DFT results

GGA-PBEsol predicts that rhombohedral Ga<sub>5</sub>PAs<sub>2</sub>Sb<sub>2</sub> (R3m) has a Voigt–Reuss–Hill shear modulus of 35.64 GPa, a Young's modulus (Voigt–Reuss–Hill average) of 89.74 GPa, a single-crystal elastic constant C11 of 112.5 GPa, a single-crystal elastic constant C12 of 40.57 GPa, a single-crystal elastic constant C13 of 30.89 GPa and a single-crystal elastic constant C33 of 128.5 GPa.
SevenNet-0 (machine-learned potential) gives tetragonal AlSc<sub>4</sub>Mg<sub>3</sub> (P4/mmm) a Voigt–Reuss–Hill shear modulus of 16.44 GPa, a Young's modulus (Voigt–Reuss–Hill average) of 44.92 GPa, a single-crystal elastic constant C11 of 65.23 GPa, a single-crystal elastic constant C12 of 48.85 GPa, a single-crystal elastic constant C13 of 52.75 GPa and a single-crystal elastic constant C33 of 65.06 GPa.